Computed values

GW (G0W0 from r2SCAN) predicts that rhombohedral PdCdF6 (space group R-3) has a calculated bandgap of 5.10 eV.
r²SCAN predicts that monoclinic BaSrCN2Cl2 (space group Cm) has a density-of-states mass of conduction electrons of 0.51 m₀, a conduction-band effective DOS at room temperature of 9e+18 cm^-3, an energy of the next conduction band above the lowest one of 0.46 eV, a valence-band hole effective mass of 5.9 m₀, an effective hole mass for density of states calculations of 10 m₀ and an effective DOS Nv (T = 300 K) of 7.9e+20 cm^-3.
r2SCAN+U+rVV10 gives triclinic TiCu2KCl8 (space group P-1) a mean atomic volume of 24.5 A^3/atom.
Experimentally, unstrained MgSe (zinc blende, F-43m) has a band gap of 4.05 eV (300 K). HSE gives zinc blende magnesium selenide (space group F-43m) (under biaxial strain of -2.25% in the (110) plane) a calculated bandgap of 3.61 eV.
r²SCAN gives tetragonal Pt4BaGe4 (space group I4/m) an imaginary part of the dielectric constant due to interband transitions at 0.5 eV of 31, an imaginary part of the dielectric constant due to interband transitions at 0.75 eV of 26, an imaginary part of the dielectric constant due to interband transitions at 1 eV of 20, an imaginary part of the dielectric constant due to interband transitions at 1.25 eV of 15, an imaginary part of the dielectric constant due to interband transitions at 1.5 eV of 16 and an imaginary part of the dielectric constant due to interband transitions at 2 eV of 18.
r²SCAN predicts that CaBeSiO4 (space group Cc) has a static dielectric constant ε0 of 8.5.
r²SCAN gives Sc2HfZrP4 (space group P2/m) a Fermi-level density of states of 0.37 per eV per atom.
r²SCAN predicts that AcCoOsO6 (space group P312) has a Curie-Weiss temperature θCW of 18 K.
r²SCAN predicts that triclinic PaCs4O5 (space group P-1) has a distance to the convex hull of 4 meV per atom, a cohesive energy of the solid of 4.59 eV atom⁻¹, a crystal density of 5.85 g/cm³ and a formation energy with SOC of -2.292 eV atom⁻¹.
PET-MAD-S 1.6 (machine-learned potential) gives TiV3C3 (space group R3m) a single-crystal elastic constant C44 of 56.92 GPa, a Poisson's ratio (Voigt–Reuss–Hill average) of 0.287, a polycrystalline longitudinal elastic wave velocity vl of 7.855 km s⁻¹, a polycrystalline transverse sound velocity of 4.296 km s⁻¹ and an elastic-constant Debye temperature TD of 658.4 K.
r²SCAN gives rhombohedral AlGa2B2P5 (space group R3m) (in the unit cell of Ga2AlB2As5) a calculated minimum vertical band gap of 0.844 eV.
r2SCAN with HSE06 band edges gives a Hf-on-Bi antisite defect in rhombohedral HfBi2CaO6 (space group R3) (3a site at x = 0, y = 0, z = 0.22, growth conditions giving the lowest defect formation energy) (remark: further charges may be stable) a formation energy (charge +1, Fermi level at VBM) of -1.68 eV.
GGA-PBEsol predicts that orthorhombic In4Pt2Ac (space group Pnma) has a resistivity–mean free path product of 20.0 10⁻¹⁶ Ω m², a product of bulk resistivity and mean free path along the most favourable axis of 10.7 10⁻¹⁶ Ω m², a ρλ along the worst axis of 42.6 10⁻¹⁶ Ω m² and a current spin polarisation (positive for majority spin) of 0.00 %.
r²SCAN gives cubic CuCo6Y12 (space group Im-3) a ratio of the second-largest to the largest principal plasma energy of 1, a flat-surface solar absorptance of 44 %, a daylight transmittance at a film thickness of 10 nm of 23 %, a quasi-static Q_LSPR (−ε1/ε2) at 633 nm of 0.00, a reflectance (633 nm) of 51 % and a reflectance difference between polarizations at 633 nm of 0 points.
HSE06 + spin-orbit coupling gives free carriers (electrons) in tetragonal Hf2Mg2BaO7 (space group I4/mmm) a 900 K Seebeck coefficient when doped to 1e+18 carriers per cubic centimeter of -667 μV K⁻¹, a 900 K Seebeck coefficient when doped to 1e+19 carriers per cubic centimeter of -469 μV K⁻¹, a 900 K Seebeck coefficient when doped to 1e+20 carriers per cubic centimeter of -276 μV K⁻¹ and a 900 K Seebeck coefficient when doped to 1e+21 carriers per cubic centimeter of -122 μV K⁻¹.
r²SCAN predicts that hexagonal In3Co3Pd2 (space group P-62m) has a mean atomic volume of 16.7 A^3/atom.
r2SCAN+rVV10 shifted to the HSE06 gap gives monoclinic C18H13Br2Cl (space group C2) a direct-transition absorption onset at α = 1 × 10⁴ cm⁻¹ of 3.83 eV, a calculated offset of the absorption onset above the band gap of 0.20 eV, a direct-transition absorption onset at α = 10 × 10⁴ cm⁻¹ of 3.85 eV, an optical absorption coefficient for vertical transitions at a wavelength of 589 nm of 0.00 per μm and an ideal solar cell efficiency η (thickness L = 0.5 μm, direct absorption) of 0.2 %.
r2SCAN + spin-orbit coupling predicts that free carriers (electrons) in double perovskite CaBa2TeO6 has a 900 K Seebeck coefficient when doped to 1e+18 carriers per cubic centimeter of -550 μV K⁻¹, a 900 K Seebeck coefficient when doped to 1e+19 carriers per cubic centimeter of -354 μV K⁻¹, a 900 K Seebeck coefficient when doped to 1e+20 carriers per cubic centimeter of -173 μV K⁻¹ and a 900 K Seebeck coefficient when doped to 1e+21 carriers per cubic centimeter of -84 μV K⁻¹.
HSE06 + spin-orbit coupling predicts that holes in Ca2ScTaO6 (space group P21/c) has a peak relaxation-time-normalized power factor at room temperature of 11 ×10¹⁰ W/(m K² s), a peak relaxation-time-normalized power factor at 600 K of 21 ×10¹⁰ W/(m K² s) and a peak relaxation-time-normalized power factor at 900 K of 26 ×10¹⁰ W/(m K² s).
r²SCAN predicts that TiTa2Pt (space group P42/mmc) has a hyperbolic window width of 0.00 eV and an average imaginary part of the interband relative permittivity (800–2500 nm) of 53.
r²SCAN predicts that EuMg2FeH8 (space group P-3m1) has a mean atomic volume of 9.1 A^3/atom.
r2SCAN+rVV10 with HSE06 band edges gives the Cu(110)–1L-PtSe2 interface (remark: this method failed a lab check: a barrier's change between two contacts, against spectra) an Ec − EF at the interface of 0.88 eV and an EF − Ev at the interface of 0.861 eV.
r2SCAN+U+rVV10 gives CrIrI6 (space group C2) a conduction-band effective mass of 2.40 m₀.
r²SCAN gives orthorhombic calcium orthoplumbate (space group Pbam) a K/μ of 2.00, a compressional wave velocity of 5.71 km s⁻¹, a shear wave velocity of 3.13 km s⁻¹, an average speed of sound of 3.49 km s⁻¹, a Debye temperature of 433 K and a κ_min of 1.2 W/(m·K).